Computed values

When a Ge-on-Al substitution (Ge_Al) (site 3 of 4) in GaAl4P2As3 in Cm, monoclinic (1/12 substitution) is calculated with PET-MAD-S 1.6+D3(BJ) (machine-learned potential), the ΔE_sub is 1.38 eV. We ran DFT (r2SCAN) on YGa in Cmcm, orthorhombic and found that its Y-site Vzz is 1.80 ×10²¹ V/m², its asymmetry parameter η of the Y EFG tensor is 0.31, its Ga-site Vzz is 3.04 ×10²¹ V/m², its asymmetry parameter η of the Ga EFG tensor is 1, its magnitude of CQ(Ga) is 12.6 MHz and its position of the highest-frequency peak in the gallium NQR spectrum is 7.25 MHz. When La12SnSi5 in Immm, orthorhombic is calculated with DFT (r2SCAN), the DOS(EF) is 0.71 per eV per atom. When a Se-on-Cd antisite defect (Se_Cd) in cadmoselite (CdSe) is calculated with r2SCAN+rVV10 with HSE06 band edges (remark: further charges may be stable), the number of singly occupied orbitals in the +2 charge state is 0.00, the number of singly occupied orbitals in the +1 charge state is 1, the number of singly occupied orbitals in the 0 charge state is 0.00 and the number of singly occupied orbitals in the -2 charge state is 0.00. We ran r2SCAN+rVV10 with HSE06 band edges on a Br-on-Se substitution (Br_Se) in β-InSe (under the most favorable growth conditions for the defect) and found that its formation energy (charge +1, Fermi level at VBM) is -0.01 eV, its formation energy (charge 0, Fermi level at VBM) is 1.17 eV and its formation energy (charge -1, Fermi level at VBM) is 2.47 eV. We ran DFT (r2SCAN) on ZrTa2Nb6 in C2/m and found that its average Bader volume of Zr is 15.6 Å^3, its average Bader volume of Ta is 20.2 Å^3 and its average Bader volume of Nb is 18.4 Å^3. We ran DFT (r2SCAN) on Ba6InGe2 in Immm and found that its minimum Ge–Ge interatomic distance is 2.60 Å, its minimum barium–germanium bond distance d_min is 3.28 Å and its minimum barium–indium bond distance d_min is 3.65 Å. When Na2In2Mo9Se11 in C2/c, monoclinic (temperature: 300) is calculated with DFT (r2SCAN), the proportion of heat-carrying phonon scattering due to four-phonon interactions in an r2SCAN BTE calculation at 300 K is 18.3 % and the mean free path above which phonons carry half of the heat at 300 K (Boltzmann transport, r²SCAN) is 17.1 nm.